Sr2Ag3Ga4Al (P-4m2) | r2SCAN | interband contribution to ε$_2$ at 0.5 eV: 91 | interband contribution to ε$_2$ at 0.75 eV: 48 | interband contribution to ε$_2$ at 1 eV: 31 | interband contribution to ε$_2$ at 1.25 eV: 20 | interband contribution to ε$_2$ at 1.5 eV: 16 | interband contribution to ε$_2$ at 2 eV: 14
calcium bismuth oxide (CaBi$_2$O$_5$) (Cmcm) | r2SCAN | interband contribution to ε$_2$ at 3 eV: 1.8 | interband contribution to ε$_2$ at 5 eV: 2.8
HfTa$_2$ intermetallic (P6$_3$/mmc) | r2SCAN | interband contribution to ε$_2$ at 0.5 eV: 102 | interband contribution to ε$_2$ at 0.75 eV: 53 | interband contribution to ε$_2$ at 1 eV: 40 | interband contribution to ε$_2$ at 1.25 eV: 37 | interband contribution to ε$_2$ at 1.5 eV: 26 | interband contribution to ε$_2$ at 2 eV: 27
niobium molybdenum gallium carbide (Nb$_3$MoGa$_2$C$_2$) (P3m1) | r2SCAN | interband contribution to ε$_2$ at 3 eV: 21 | interband contribution to ε$_2$ at 5 eV: 12
MgPd$_{12}$Bi$_3$ intermetallic (P4/mmm) | r2SCAN | interband contribution to ε$_2$ at 0.5 eV: 50 | interband contribution to ε$_2$ at 0.75 eV: 58 | interband contribution to ε$_2$ at 1 eV: 45 | interband contribution to ε$_2$ at 1.25 eV: 39 | interband contribution to ε$_2$ at 1.5 eV: 36 | interband contribution to ε$_2$ at 2 eV: 38
hafnium aluminum germanide (Hf$_2$Al$_3$Ge$_3$) (P$\bar{4}$m2) | r2SCAN | interband contribution to ε$_2$ at 0.5 eV: 78 | interband contribution to ε$_2$ at 0.75 eV: 57 | interband contribution to ε$_2$ at 1 eV: 45 | interband contribution to ε$_2$ at 1.25 eV: 37 | interband contribution to ε$_2$ at 1.5 eV: 30 | interband contribution to ε$_2$ at 2 eV: 26
nickel zinc germanide (Ni$_6$Zn$_5$Ge) (Immm) | r2SCAN | interband contribution to ε$_2$ at 0.5 eV: 70 | interband contribution to ε$_2$ at 0.75 eV: 28 | interband contribution to ε$_2$ at 1 eV: 18 | interband contribution to ε$_2$ at 1.25 eV: 16 | interband contribution to ε$_2$ at 1.5 eV: 18 | interband contribution to ε$_2$ at 2 eV: 13
MgZn$_2$Ga$_8$ intermetallic (C2/m) | r2SCAN | interband contribution to ε$_2$ at 3 eV: 7.2 | interband contribution to ε$_2$ at 5 eV: 1.5